First-principles data

| Crystal | Symmetry | Case | Functional | Remark | Magnetization M [Bohr magnetons per atom] |
|---|---|---|---|---|---|
| orthorhombic NiNa2O2 | Immm | - | r2SCAN+U | - | 0.00 |
| tetragonal CrCa2O4 | I4/mmm | magnetic moments reversed on every other (110) plane | HSE06 | - | 0.00 |
| rhombohedral Al2Ir3Ti3 | R3m | - | r2SCAN | - | 0.00 |
| monoclinic MoSnCa2O6 | P21/c | - | r2SCAN | - | 0.20 |
| tetragonal ZnMnY2C | P4/mmm | - | LDA | - | 0.00 |
| PtCo3Ga4 | R3 | spins ferromagnetic | SOGGA | - | 0.25 |
| NaNiRuO4 | Pmc21 | - | r2SCAN+U | - | 0.14 |
| tetragonal Nb2CoLaO7Br | P4/mmm | -1.5% (001) biaxial strain | r2SCAN | - | 0.25 |
| cubic perovskite FeCaO3 | - | using the SrFeO3 cell parameters | r2SCAN | - | 0.78 |
| monoclinic NbFeKSe3 | P21/m | - | r2SCAN | - | 0.00 |
| monoclinic V3N | P21 | - | r2SCAN | - | 0.00 |
| argyrodite-type Ag7AsS6 | - | - | r2SCAN | - | 0.00 |
| tetragonal Mn3Ti2La | P4/mmm | - | r2SCAN+SOC | doubtful | 0.97 |
| tetragonal Ti2BaP2O | P4/mmm | - | r2SCAN | - | 0.00 |
| trigonal Rh3Fe2Ge | P-3m1 | - | LDA | - | 1.21 |
| CuFeCrS4 | P4122 | - | r2SCAN | - | 0.00 |